Calculations on Y3GaOS (P21/m) with DFT-r2SCAN yield an energy above hull (E_hull) of 88 meV atom⁻¹, a cohesion energy of 5.53 eV per atom, a density of states at the Fermi level of 0.32 per eV per atom, a γ_bare of 4.50 mJ/(mol K²) and a ρ of 4.64 g cm⁻³.
Calculations on MoGaAl (P1, triclinic) with DFT-r2SCAN yield an energy above hull (E_hull) of 91 meV atom⁻¹, a cohesion energy of 4.20 eV per atom, a density of states at the Fermi level of 0.27 per eV per atom, a γ_bare of 1.89 mJ/(mol K²) and a ρ of 7.05 g cm⁻³.
Calculations on Li₃Cd₂RhO₆ (C2/m, monoclinic) with DFT-r2SCAN yield an energy above hull (E_hull) of 74 meV atom⁻¹, a cohesion energy of 3.87 eV per atom, a density of states at the Fermi level of 0.21 per eV per atom, a γ_bare of 5.9 mJ/(mol K²) and a ρ of 5.68 g cm⁻³.
Calculations on La₂NiGe (P2₁/m, monoclinic) with DFT-r2SCAN yield an energy above hull (E_hull) of 73 meV atom⁻¹, a cohesion energy of 4.71 eV per atom, a density of states at the Fermi level of 0.77 per eV per atom, a γ_bare of 7.24 mJ/(mol K²) and a ρ of 6.62 g cm⁻³.
Calculations on Ba₃SrMg₄ (P4/mmm, tetragonal) with DFT-r2SCAN yield an energy above hull (E_hull) of 31 meV atom⁻¹, a cohesion energy of 1.89 eV per atom, a density of states at the Fermi level of 0.78 per eV per atom, a γ_bare of 14.64 mJ/(mol K²) and a ρ of 3.04 g cm⁻³.
Calculations on Hf2Co (I4/mcm) with DFT-r2SCAN yield an energy above hull (E_hull) of 63 meV atom⁻¹, a cohesion energy of 6.03 eV per atom, a density of states at the Fermi level of 0.67 per eV per atom, a γ_bare of 4.74 mJ/(mol K²), a ρ of 12.85 g cm⁻³ and a spin-orbit-corrected formation energy per atom of -0.221 eV per atom.
Calculations on Ti₅WZn₂ (I4/mmm, tetragonal) with DFT-r2SCAN yield an energy above hull (E_hull) of 37 meV atom⁻¹, a cohesion energy of 4.40 eV per atom, a density of states at the Fermi level of 0.93 per eV per atom, a γ_bare of 17.60 mJ/(mol K²), a ρ of 7.16 g cm⁻³ and a spin-orbit-corrected formation energy per atom of -0.107 eV per atom.
Calculations on BaSnSb₂ (I4/mcm, tetragonal) with r2SCAN+rVV10 yield an energy above hull (E_hull) of 7 meV atom⁻¹, a cohesion energy of 3.49 eV per atom, a density of states at the Fermi level of 0.15 per eV per atom, a γ_bare of 1.40 mJ/(mol K²), a ρ of 6.20 g cm⁻³ and a spin-orbit-corrected formation energy per atom of -0.675 eV per atom.
Calculations on Zr₄NbAu₃ (P4/mmm, tetragonal) with DFT-r2SCAN yield an energy above hull (E_hull) of 77 meV atom⁻¹, a cohesion energy of 5.33 eV per atom, a density of states at the Fermi level of 0.95 per eV per atom, a γ_bare of 17.92 mJ/(mol K²), a ρ of 10.87 g cm⁻³ and a spin-orbit-corrected formation energy per atom of -0.418 eV per atom.
With DFT-r2SCAN, we obtain for PrPd₃S₄ (Pm3̄n, cubic) an energy above hull (E_hull) of 0.0 meV atom⁻¹, a density of states at the Fermi level of 0.44 per eV per atom, a γ_bare of 8.24 mJ/(mol K²) and a ρ of 6.34 g cm⁻³.
Calculations on CrMnFe2 (P4mm) with DFT-r2SCAN yield an energy above hull (E_hull) of 76 meV atom⁻¹, a cohesion energy of 3.94 eV per atom, a density of states at the Fermi level of 0.61 per eV per atom, a γ_bare of 5.76 mJ/(mol K²) and a ρ of 7.29 g cm⁻³.
With DFT-r2SCAN, we obtain for Sc₅Ni₉Si₇ (P6̄, hexagonal) an energy above hull (E_hull) of 11 meV atom⁻¹, a cohesion energy of 5.33 eV per atom, a density of states at the Fermi level of 0.32 per eV per atom, a γ_bare of 16.0 mJ/(mol K²) and a ρ of 5.52 g cm⁻³.
Calculations on V₂W₅Mo (Pbam, orthorhombic) with DFT-r2SCAN yield an energy above hull (E_hull) of 12 meV atom⁻¹, a cohesion energy of 6.94 eV per atom, a density of states at the Fermi level of 0.38 per eV per atom, a γ_bare of 7.12 mJ/(mol K²), a ρ of 15.26 g cm⁻³ and a spin-orbit-corrected formation energy per atom of -0.075 eV per atom.
Calculations on SrNb₃S₆ (P6₃/mcm, hexagonal) with DFT-r2SCAN yield an energy above hull (E_hull) of 0.0 meV atom⁻¹, a cohesion energy of 5.48 eV per atom, a density of states at the Fermi level of 0.39 per eV per atom, a γ_bare of 9.1 mJ/(mol K²) and a ρ of 4.16 g cm⁻³.
With DFT-r2SCAN, we obtain for Sr3Ni2Zn9 (Immm) an energy above hull (E_hull) of 69 meV atom⁻¹, a cohesion energy of 2.19 eV per atom, a density of states at the Fermi level of 0.50 per eV per atom, a γ_bare of 16.5 mJ/(mol K²) and a ρ of 5.93 g cm⁻³.
With r2SCAN+rVV10, we obtain for BaAuAs₂ (Cmcm, orthorhombic) an energy above hull (E_hull) of 48 meV atom⁻¹, a cohesion energy of 3.81 eV per atom, a density of states at the Fermi level of 0.37 per eV per atom, a γ_bare of 3.44 mJ/(mol K²), a ρ of 8.13 g cm⁻³ and a spin-orbit-corrected formation energy per atom of -0.780 eV per atom.
Calculations on CaSc₂Pd₂ (P4/mbm, tetragonal) with DFT-r2SCAN yield an energy above hull (E_hull) of 100 meV atom⁻¹, a cohesion energy of 4.30 eV per atom, a density of states at the Fermi level of 0.76 per eV per atom, a γ_bare of 8.95 mJ/(mol K²) and a ρ of 5.37 g cm⁻³.
Calculations on La₃SnO (Imm2, orthorhombic) with r2SCAN+rVV10 yield an energy above hull (E_hull) of 86 meV atom⁻¹, a cohesion energy of 5.44 eV per atom, a density of states at the Fermi level of 0.82 per eV per atom, a γ_bare of 9.70 mJ/(mol K²), a ρ of 6.57 g cm⁻³ and a spin-orbit-corrected formation energy per atom of -1.639 eV per atom.
With DFT-r2SCAN, we obtain for Mg2AlB6 (Pbam) an energy above hull (E_hull) of 14 meV atom⁻¹, a cohesion energy of 5.07 eV per atom, a density of states at the Fermi level of 0.13 per eV per atom, a γ_bare of 2.70 mJ/(mol K²) and a ρ of 2.78 g cm⁻³.
Calculations on MnFe2P (I-4) with DFT-r2SCAN yield an energy above hull (E_hull) of 109 meV atom⁻¹, a cohesion energy of 4.28 eV per atom, a density of states at the Fermi level of 0.46 per eV per atom, a γ_bare of 4.28 mJ/(mol K²) and a ρ of 6.96 g cm⁻³.
Calculations on RhPdCuSn (F4̄3m, cubic) with DFT-r2SCAN yield an energy above hull (E_hull) of 22 meV atom⁻¹, a cohesion energy of 4.53 eV per atom, a density of states at the Fermi level of 0.58 per eV per atom, a γ_bare of 5.48 mJ/(mol K²), a ρ of 10.87 g cm⁻³ and a spin-orbit-corrected formation energy per atom of -0.355 eV per atom.
With DFT-r2SCAN, we obtain for BaLaFe₂O₆ (P4/mmm, tetragonal) an energy above hull (E_hull) of 12 meV atom⁻¹, a cohesion energy of 5.75 eV per atom, a density of states at the Fermi level of 0.17 per eV per atom, a γ_bare of 3.9 mJ/(mol K²) and a ρ of 6.66 g cm⁻³.
Calculations on Hf2ZrAs2 (P4/mbm) with DFT-r2SCAN yield an energy above hull (E_hull) of 74 meV atom⁻¹, a cohesion energy of 5.84 eV per atom, a density of states at the Fermi level of 0.45 per eV per atom, a γ_bare of 5.35 mJ/(mol K²), a ρ of 10.48 g cm⁻³ and a spin-orbit-corrected formation energy per atom of -1.008 eV per atom.
Calculations on Ba₄GaBi₄ (P4₂/nmc, tetragonal) with r2SCAN+rVV10 yield an energy above hull (E_hull) of 39 meV atom⁻¹, a cohesion energy of 3.43 eV per atom, a density of states at the Fermi level of 0.52 per eV per atom, a γ_bare of 11.07 mJ/(mol K²), a ρ of 6.53 g cm⁻³ and a spin-orbit-corrected formation energy per atom of -1.000 eV per atom.
Calculations on Mo₂FePt (Pmmm, orthorhombic) with DFT-r2SCAN yield an energy above hull (E_hull) of 140 meV atom⁻¹, a cohesion energy of 5.45 eV per atom, a density of states at the Fermi level of 0.73 per eV per atom, a γ_bare of 6.84 mJ/(mol K²), a ρ of 12.74 g cm⁻³ and a spin-orbit-corrected formation energy per atom of -0.046 eV per atom.
Calculations on Mg8Pt2In (C2/m) with DFT-r2SCAN yield an energy above hull (E_hull) of 20 meV atom⁻¹, a cohesion energy of 2.96 eV per atom, a density of states at the Fermi level of 0.31 per eV per atom, a γ_bare of 8.1 mJ/(mol K²), a ρ of 5.33 g cm⁻³ and a spin-orbit-corrected formation energy per atom of -0.453 eV per atom.
Calculations on Ta₆SnSb (Pm3̄, cubic) with DFT-r2SCAN yield an energy above hull (E_hull) of 0.0 meV atom⁻¹, a cohesion energy of 6.82 eV per atom, a density of states at the Fermi level of 0.74 per eV per atom, a γ_bare of 14.00 mJ/(mol K²), a ρ of 14.95 g cm⁻³ and a spin-orbit-corrected formation energy per atom of -0.139 eV per atom.
With DFT-r2SCAN, we obtain for W₅MnIr₆ (Immm, orthorhombic) an energy above hull (E_hull) of 49 meV atom⁻¹, a cohesion energy of 7.43 eV per atom, a density of states at the Fermi level of 0.42 per eV per atom, a γ_bare of 11.9 mJ/(mol K²), a ρ of 19.98 g cm⁻³ and a spin-orbit-corrected formation energy per atom of -0.272 eV per atom.
With DFT-r2SCAN, we obtain for SrCu₂Sn₂ (C2/m, monoclinic) an energy above hull (E_hull) of 0.0 meV atom⁻¹, a cohesion energy of 3.60 eV per atom, a density of states at the Fermi level of 0.37 per eV per atom, a γ_bare of 4.35 mJ/(mol K²), a ρ of 6.72 g cm⁻³ and a spin-orbit-corrected formation energy per atom of -0.374 eV per atom.
With DFT-r2SCAN, we obtain for VMo₂ (I4/mmm, tetragonal) an energy above hull (E_hull) of 0.0 meV atom⁻¹, a cohesion energy of 5.44 eV per atom, a density of states at the Fermi level of 0.48 per eV per atom, a γ_bare of 3.42 mJ/(mol K²) and a ρ of 9.11 g cm⁻³.
Calculations on Co₃PtTe₈ (C2/m, monoclinic) with r2SCAN+rVV10 yield an energy above hull (E_hull) of 19 meV atom⁻¹, a cohesion energy of 3.66 eV per atom, a density of states at the Fermi level of 0.40 per eV per atom, a γ_bare of 11.3 mJ/(mol K²), a ρ of 8.32 g cm⁻³ and a spin-orbit-corrected formation energy per atom of -0.233 eV per atom.
With DFT-r2SCAN, we obtain for LaNi₃PtB (P6/mmm, hexagonal) an energy above hull (E_hull) of 37 meV atom⁻¹, a cohesion energy of 5.52 eV per atom, a density of states at the Fermi level of 0.39 per eV per atom, a γ_bare of 5.52 mJ/(mol K²), a ρ of 10.43 g cm⁻³ and a spin-orbit-corrected formation energy per atom of -0.556 eV per atom.